Q: What does r²SCAN give for Hf6Zr2C [P-3m1]?
A: The total magnetic moment per atom is 0.00 μB/atom.

Task: estimate the HSE result for Ti2Al2WRu3 [P4mm].
Answer: formation enthalpy -0.66 eV/atom

Task: estimate the r²SCAN result for Ni8Zn36Ga5 [P-43m].
Answer: elastic tensor component C11 225 GPa, elastic tensor component C12 59.3 GPa and elastic tensor component C44 56.3 GPa

Task: estimate the r²SCAN result for Fe2Co3Si [Cmmm].
Answer: formation enthalpy -0.31 eV/atom

Task: estimate the HSE result for F_i–F_i in GaN (gallium mononitride) (remark: the host may rearrange around F_i–F_i(+1); the host may rearrange around F_i–F_i(0)).
Answer: metastable transition level ε(+1/0) measured from the VBM 2.04 eV and metastable transition level ε(+1/0) measured down from the CBM 1.16 eV

Q: What does r²SCAN give for RuOsAl2Si [I4mm]?
A: The compression modulus is 225 GPa.

Q: What does r²SCAN+rVV10 give for Tl2ReBr4Cl2 [C2/m]?
A: The density of states effective mass for electrons is 1.4 m_e, the effective density of states in the conduction band at 300 K is 4.1e+19 cm^-3, the spacing of the two lowest conduction bands in the spin channel of the CBM is 0.27 eV, the effective mass (holes) is 2.4 m_e, the density of states effective mass of holes is 2.2 m_e and the effective valence band density of states (300 K) is 8.4e+19 cm^-3.

Q: What does r²SCAN give for a neutral Al vacancy in W5MoAl2 [P-4m2] (32-atom cell, from the pure elements)?
A: The formation enthalpy is 3.88 eV.